At the r²SCAN+rVV10 level, SrSnSeS (space group Pmm2) shows a strontium electric field gradient (Vzz) of -1.23 ×10²¹ V/m², an EFG asymmetry parameter η at the Sr site of 0.20, a Sr quadrupolar coupling constant CQ (absolute value) of 9.10 MHz, a highest Sr NQR frequency of 1.51 MHz, a tin electric field gradient (Vzz) of -1.79 ×10²¹ V/m² and an EFG asymmetry parameter η at the Sn site of 0.00.
At the r²SCAN+rVV10 level, C8H12FeK2N12 (space group R-3) shows a potassium electric field gradient (Vzz) of -0.143 ×10²¹ V/m², an EFG asymmetry parameter η at the K site of 0.00, a K quadrupolar coupling constant CQ (absolute value) of 0.208 MHz, a highest K NQR frequency of 0.104 MHz, an iron electric field gradient (Vzz) of -0.23 ×10²¹ V/m² and an EFG asymmetry parameter η at the Fe site of 0.00.
According to r²SCAN+U, CsPuCl4 (space group P21/c) has a cesium electric field gradient (Vzz) of -6.00 ×10²¹ V/m², an EFG asymmetry parameter η at the Cs site of 0.63, a Cs quadrupolar coupling constant CQ (absolute value) of 0.497 MHz and a highest Cs NQR frequency of 0.102 MHz.
According to r²SCAN+U+rVV10, CsWOBr4 (space group C2) has a cesium electric field gradient (Vzz) of -7.84 ×10²¹ V/m², an EFG asymmetry parameter η at the Cs site of 0.73, a Cs quadrupolar coupling constant CQ (absolute value) of 0.650 MHz, a highest Cs NQR frequency of 0.131 MHz, a tungsten electric field gradient (Vzz) of 7.24 ×10²¹ V/m² and an EFG asymmetry parameter η at the W site of 0.32.
According to r²SCAN+rVV10, C6H12F6O8S4Sr (space group C2/c) has a strontium electric field gradient (Vzz) of 4.84 ×10²¹ V/m², an EFG asymmetry parameter η at the Sr site of 0.01, a Sr quadrupolar coupling constant CQ (absolute value) of 35.7 MHz and a highest Sr NQR frequency of 5.95 MHz.
According to r2SCAN, LaIr2SnP (space group P4/nmm) has a phosphorus electric field gradient (Vzz) of -3.11 ×10²¹ V/m² and an EFG asymmetry parameter η at the P site of 0.00.
According to r2SCAN, WFePt2 (space group Pmmm) has an iron electric field gradient (Vzz) of -6.20 ×10²¹ V/m² and an EFG asymmetry parameter η at the Fe site of 0.70.
At the r²SCAN+rVV10 level, InSn(BF4)F2 (space group C2) shows an indium electric field gradient (Vzz) of 13.9 ×10²¹ V/m², an EFG asymmetry parameter η at the In site of 0.99, an In quadrupolar coupling constant CQ (absolute value) of 260 MHz, a highest In NQR frequency of 39.7 MHz, a tin electric field gradient (Vzz) of -29.7 ×10²¹ V/m² and an EFG asymmetry parameter η at the Sn site of 0.60.